First-principles data

Formula & Symmetry & System & Method & ρ$_{ph}$(300 K) in the ab plane [micro-ohm cm] & e-ph resistivity at room temperature (I ∥ c) [micro-ohm cm] & λ$_{e}$-ph & Electron mean free path λ (300 K) [nm] & expt. \\
\hline
calcium yttrium indium carbide CaY$_{2}$InC & P4/mmm & - & DFT (r2SCAN) & 112.8 & 185.2 & 0.762 & 1.907 & - \\
bcc Ta & - & -1.5% (111) biaxial strain, out-of-plane dimension fixed & DFT (r2SCAN) & 12.84 & 12.79 & 0.980 & 3.636 & unstrained Ta (Im-3m): resistivity 13.5 μΩ cm (298 K), electron–phonon coupling constant 0.65 (by McMillan's formula, from Tc and Debye temperature, mu* = 0.13); unstrained Ta (bcc, Im-3m): resistivity 12.4 μΩ cm (291 K) \\